Calculated properties

* MoHfAg2F12 (Cmmm, No. 65): rev-vdW-DF2 (remark: doubtful) volume of the unit cell 504.7 Å³, number of formula units Z 2, volume per atom 15.77 Å³